Calculated properties

At the DFT-HSE06 level, a defect pair of a hafnium monovacancy and a titanium atom occupying a hafnium lattice site in monoclinic HfO2 (remark: the host may rearrange around Ti_Hf–v_Hf(0); Ti_Hf–v_Hf can rearrange into a lower defect; the host may rearrange around v_Hf(0)) shows an association energy (Ti_{Hf}^× + V_{Hf}^× → (Ti_{Hf}-V_{Hf})^×, positive if bound) of 0.43 eV.